Simulation summary

Na3Y2USe6 (space group C2/m) / r2SCAN+rVV10 / nearest neighbours (Y–Se): 2.87 Å / nearest neighbours (U–Se): 2.94 Å / nearest neighbours (Na–Se): 2.97 Å
Gd2Ni2In (space group Cmmm) / DFT (r2SCAN) / nearest neighbours (Ni–Ni): 2.42 Å / nearest neighbours (Gd–Ni): 2.84 Å / nearest neighbours (Ni–In): 2.84 Å
NaCeSe4 (space group P4/nbm) / r2SCAN+rVV10 / nearest neighbours (Se–Se): 2.40 Å / nearest neighbours (Ce–Se): 3.06 Å / nearest neighbours (Na–Se): 3.14 Å
WRhPt2 (space group Pmmn) / DFT (r2SCAN) / nearest neighbours (W–Rh): 2.68 Å / nearest neighbours (Rh–Pt): 2.71 Å